Simulation summary

r²SCAN gives tetragonal Ca2ZrF8 (calcium zirconium fluoride) [I-42m] a density of 3.54 g cm⁻³, a decomposition energy ΔE_d (compound minus competing phases) of 35 meV/atom and an energy of cohesion of 5.68 eV/atom.

r²SCAN+rVV10 gives a-TiO2-Ga2O3 (31.6 mol% Ga2O3, balance TiO2) (remark: a learned potential made the glass) a density of 4.463 g cm⁻³, a Young's modulus (Y) of 115.002 GPa, a mean cation coordination number of 5.118, an average bond distance of 1.919 Å and an energy of formation ΔE_f of -2.717 eV/atom.